Calculated properties

Compound & Space group & Theory & Result \\
\hline
iridium zinc boride Ir$_7$Zn$_5$B$_3$ & No. 51 & DFT (r2SCAN) & Ir–B nearest-neighbor distance 2.12 Å; Zn–B nearest-neighbor distance 2.53 Å; Ir–Zn nearest-neighbor distance 2.59 Å; Zn–Zn nearest-neighbor distance 2.63 Å \\
K5HBr4 & I4/mmm & r2SCAN+rVV10 & V$_{zz}$(H) 0.039 ×10²¹ V/m²; asymmetry parameter η of the H EFG tensor 0.00; H quadrupolar coupling constant C$_Q$ (absolute value) 0.0027 MHz; highest ν$_{NQR}$(H) 0.002 MHz \\